DFT results

With MACE-MPA-0+D3(BJ) (machine-learned potential), we obtain for La₄PbGeI₄ (space group No. 12) a unit cell volume of 749.6 Å³ and a number of formula units Z of 2.